Computed values

r²SCAN+U run on MgCo3MnO8 in No. 5, temperature: 300 K finished: median group velocity vg of the heat carriers in the direction of maximum thermal conductivity = 4.3 km/s, median τph (heat carriers, highest-κ direction) = 8.8 ps
r²SCAN run on BiAl(BO3)2 in No. 5, temperature: 300 K finished: median group velocity of heat-carrying phonons = 2.7 km/s
r²SCAN run on CsZn4P3 in No. 123, temperature: 300 K finished: median vg (heat carriers, lowest-κ direction) = 1.5 km/s, median relaxation time of heat-carrying phonons along the lowest-κ direction = 15 ps
r²SCAN+U run on Ni3O4 in No. 65, temperature: 600 K finished: median group velocity vg of the heat carriers in the direction of maximum thermal conductivity = 3.0 km/s, median τph (heat carriers, highest-κ direction) = 3.3 ps
r²SCAN run on PbFCl-type praseodymium oxide chloride, temperature: 600 K finished: median group velocity vg of the heat carriers in the direction of maximum thermal conductivity = 2.1 km/s, median τph (heat carriers, highest-κ direction) = 2.0 ps
r²SCAN+U run on CoPtIrO6 in No. 163, temperature: 300 K finished: median vg (heat carriers, lowest-κ direction) = 1.5 km/s, median relaxation time of heat-carrying phonons along the lowest-κ direction = 11 ps
r²SCAN+rVV10 run on Ni2PtS6 in No. 12, temperature: 600 K finished: median group velocity vg of the heat carriers in the direction of maximum thermal conductivity = 2.7 km/s, median τph (heat carriers, highest-κ direction) = 17 ps
r²SCAN run on Ce2(CN2)N2 in No. 164, temperature: 300 K finished: median group velocity vg of the heat carriers in the direction of maximum thermal conductivity = 2.3 km/s
r²SCAN run on BaP10 in No. 36, temperature: 300 K finished: median group velocity vg of the heat carriers in the direction of maximum thermal conductivity = 2.3 km/s, median τph (heat carriers, highest-κ direction) = 4.4 ps
r²SCAN run on Cd2GeP4 in No. 62, temperature: 300 K finished: median group velocity vg of the heat carriers in the direction of maximum thermal conductivity = 2.0 km/s, median τph (heat carriers, highest-κ direction) = 27 ps
r²SCAN run on Tb3ONSe2 in C2/m, at 300 K finished: median group velocity vg of the heat carriers in the direction of maximum thermal conductivity = 1.4 km/s, median τph (heat carriers, highest-κ direction) = 12 ps
r²SCAN+rVV10 run on HfP2S6 in No. 146, temperature: 300 K finished: median vg (heat carriers, lowest-κ direction) = 1.5 km/s, median relaxation time of heat-carrying phonons along the lowest-κ direction = 53 ps
r²SCAN+rVV10 run on platinum dinitrate (Pt(NO3)2) in No. 14, temperature: 300 K finished: median group velocity of heat-carrying phonons = 2.2 km/s
r²SCAN+U run on Cu2FeF6 in No. 14, temperature: 300 K finished: median group velocity vg of the heat carriers in the direction of maximum thermal conductivity = 1.9 km/s, median τph (heat carriers, highest-κ direction) = 5.3 ps
r²SCAN+U run on RbV(SO4)2 in No. 148, temperature: 600 K finished: median group velocity vg of the heat carriers in the direction of maximum thermal conductivity = 2.1 km/s, median τph (heat carriers, highest-κ direction) = 0.72 ps
r²SCAN+rVV10 run on InGaSeS2 in No. 36, temperature: 600 K finished: median vg (heat carriers, lowest-κ direction) = 1.4 km/s, median relaxation time of heat-carrying phonons along the lowest-κ direction = 35 ps
r²SCAN run on AgSiF6 in No. 2, temperature: 300 K finished: median group velocity vg of the heat carriers in the direction of maximum thermal conductivity = 2.2 km/s, median τph (heat carriers, highest-κ direction) = 4.6 ps
r²SCAN run on CaGeSeO6 in P312, at 300 K finished: median group velocity vg of the heat carriers in the direction of maximum thermal conductivity = 3.2 km/s, median τph (heat carriers, highest-κ direction) = 9.8 ps
r²SCAN+rVV10 run on NbO2I in Pnma, at 300 K finished: median group velocity vg of the heat carriers in the direction of maximum thermal conductivity = 2.3 km/s, median τph (heat carriers, highest-κ direction) = 14 ps
r²SCAN+U run on CsV(SO4)2 in No. 147, temperature: 300 K finished: median vg (heat carriers, lowest-κ direction) = 1.8 km/s, median relaxation time of heat-carrying phonons along the lowest-κ direction = 7.1 ps
r²SCAN run on cesium monouranate (Cs2UO4) in No. 139, temperature: 300 K finished: median vg (heat carriers, lowest-κ direction) = 1.5 km/s, median relaxation time of heat-carrying phonons along the lowest-κ direction = 8.9 ps
r²SCAN run on dimagnesium silicate (Mg2SiO4) in No. 164, temperature: 300 K finished: median vg (heat carriers, lowest-κ direction) = 2.5 km/s, median relaxation time of heat-carrying phonons along the lowest-κ direction = 3.5 ps
r²SCAN run on Sr2BN2I in No. 11, temperature: 300 K finished: median group velocity vg of the heat carriers in the direction of maximum thermal conductivity = 1.2 km/s, median τph (heat carriers, highest-κ direction) = 5.9 ps
r²SCAN run on SrGaSbO in No. 186, temperature: 300 K finished: median vg (heat carriers, lowest-κ direction) = 1.4 km/s, median relaxation time of heat-carrying phonons along the lowest-κ direction = 16 ps
r²SCAN run on AgVAsO6 in No. 15, temperature: 300 K finished: median group velocity vg of the heat carriers in the direction of maximum thermal conductivity = 2.3 km/s, median τph (heat carriers, highest-κ direction) = 11 ps
r²SCAN run on BaPdO3 in P63cm, at 600 K finished: median vg (heat carriers, lowest-κ direction) = 1.7 km/s, median relaxation time of heat-carrying phonons along the lowest-κ direction = 6.7 ps
r²SCAN+rVV10 run on BaAu2SiSe3S in P1, at 600 K finished: median vg (heat carriers, lowest-κ direction) = 0.80 km/s, median relaxation time of heat-carrying phonons along the lowest-κ direction = 4.7 ps
r²SCAN run on rubidium thiobarbiturate (RbC4O2N2H3S) in No. 12, temperature: 300 K finished: median group velocity vg of the heat carriers in the direction of maximum thermal conductivity = 1.7 km/s, median τph (heat carriers, highest-κ direction) = 1.4 ps
r²SCAN run on AgSbTeO6 in No. 163, temperature: 600 K finished: median group velocity vg of the heat carriers in the direction of maximum thermal conductivity = 2.0 km/s, median τph (heat carriers, highest-κ direction) = 1.2 ps
r²SCAN+rVV10 run on K2MgSn2S6 in No. 12, temperature: 600 K finished: median vg (heat carriers, lowest-κ direction) = 1.7 km/s, median relaxation time of heat-carrying phonons along the lowest-κ direction = 4.5 ps
r²SCAN run on V8N in P42/mnm, at 600 K finished: median group velocity vg of the heat carriers in the direction of maximum thermal conductivity = 2.1 km/s, median τph (heat carriers, highest-κ direction) = 8.9 ps
r²SCAN run on PrSbO4 in No. 14, temperature: 300 K finished: median vg (heat carriers, lowest-κ direction) = 2.3 km/s, median relaxation time of heat-carrying phonons along the lowest-κ direction = 7.7 ps